{"formula": "ZnSrB2O5", "sg": "C2, No. 5", "xc": "an optimally tuned hybrid with spin-orbit coupling", "theoretical band gap [eV]": 7.25}
{"formula": "GeTe2", "sg": "P21/c", "measured": "GeTe2 (phase not stated): optical gap 0.7 eV (film, crystallised by annealing at 200 C, 100 nm thick, Tauc plot)", "xc": "HSE06", "theoretical band gap [eV]": 1.25}